{"formula": "CrMoTa4", "sg": "#123", "xc": "PBEsol", "cell volume [Å³]": 96.82, "number of atoms in the cell": 6}
{"formula": "AlN3Sc2", "sg": "#164", "xc": "r2SCAN", "cell volume [Å³]": 62.34, "number of formula units Z": 1, "volume per atom [Å³]": 10.39}
{"formula": "Br2ClRb3", "sg": "#71", "xc": "HSE06", "cell volume [Å³]": 486.9, "number of atoms in the cell": 12}
{"formula": "Cs2SbTl", "sg": "#225", "xc": "r2SCAN+rVV10", "cell volume [Å³]": 694.2, "number of atoms in the cell": 16}
{"formula": "Hf4N4Ru", "sg": "#87", "xc": "r2SCAN", "cell volume [Å³]": 221.6, "number of atoms in the cell": 18}
{"formula": "Cu3NaS2Se2Zr", "sg": "#35", "xc": "LDA", "cell volume [Å³]": 364.8, "number of formula units Z": 2}
{"formula": "CuTe", "sg": "#156", "xc": "r2SCAN+rVV10", "cell volume [Å³]": 140.0, "number of atoms in the cell": 6, "volume per atom [Å³]": 23.33}
{"formula": "HfTiO4", "sg": "P-1", "xc": "r2SCAN+U", "cell volume (12 atoms) [Å³]": 130.4}
{"formula": "Zr4WZn3", "sg": "P4/mmm", "xc": "r2SCAN", "cell volume (Z = 1) [Å³]": 148.8, "volume per atom [Å³]": 18.60}
{"formula": "CLi7Pr2", "sg": "#11", "xc": "r2SCAN+rVV10", "cell volume [Å³]": 906.8, "number of formula units Z": 4, "volume per atom [Å³]": 22.67}
{"formula": "InGa3P3Sb", "sg": "Pmm2", "xc": "optB88-vdW", "cell volume [Å³]": 197.4, "number of atoms in the cell": 8, "volume per atom [Å³]": 24.67}
{"formula": "Ge4Ni2PtRu", "sg": "#6", "xc": "LAK", "cell volume [Å³]": 119.4, "number of formula units Z": 1}